With MACE-MPA-0 (machine-learned potential), we obtain for trigonal ScYO3 [P3m1, trigonal] a conventional cell volume of 63.34 Å³, a number of atoms in the cell of 5 and a volume per atom of 12.67 Å³.

Calculations on monoclinic Cu2NaK2Cl6 [C2/m, monoclinic] with r2SCAN+U+rVV10 yield a unit cell volume of 566.9 Å³, a number of atoms in the cell of 22 and a volume per atom of 25.77 Å³.